Simulation summary

Crystal, Symmetry, Method, Result
ZrRh4Zn2In, P4/mmm, r2SCAN, bulk resistivity times mean free path along the axis where the product is largest 26.9 ×10⁻¹⁶ Ω m²
Mg6ZnGa, I4/mmm, r2SCAN, bulk resistivity times mean free path along the axis where the product is largest 10.1 ×10⁻¹⁶ Ω m²
Y4RhTe2S, P2/m, r2SCAN+rVV10, bulk resistivity times mean free path along the axis where the product is largest 34.4 ×10⁻¹⁶ Ω m²
MnCoPt2, P4/mmm, r2SCAN, bulk resistivity times mean free path along the axis where the product is largest 14.0 ×10⁻¹⁶ Ω m²
LaPt2Al, Pnma, r2SCAN, bulk resistivity times mean free path along the axis where the product is largest 24.9 ×10⁻¹⁶ Ω m²
InCr2V2Te8, Imm2, r2SCAN+rVV10, bulk resistivity times mean free path along the axis where the product is largest 479 ×10⁻¹⁶ Ω m²; current spin polarization 10 %
BaMnAgP, P4/nmm, r2SCAN, bulk resistivity times mean free path along the axis where the product is largest 95.3 ×10⁻¹⁶ Ω m²
dinickel germanide, Pmmn, r2SCAN, bulk resistivity times mean free path along the axis where the product is largest 26.6 ×10⁻¹⁶ Ω m²
LaNi5In7, Imm2, r2SCAN, bulk resistivity times mean free path along the axis where the product is largest 31.0 ×10⁻¹⁶ Ω m²
Cr3Mn, Immm, r2SCAN, bulk resistivity times mean free path along the axis where the product is largest 25.9 ×10⁻¹⁶ Ω m²
Sc2CoGaSe, P4/nmm, r2SCAN, bulk resistivity times mean free path along the axis where the product is largest 68.6 ×10⁻¹⁶ Ω m²
YCo3ZnB, P6/mmm, r2SCAN, bulk resistivity times mean free path along the axis where the product is largest 15.0 ×10⁻¹⁶ Ω m²; current spin polarization 39 %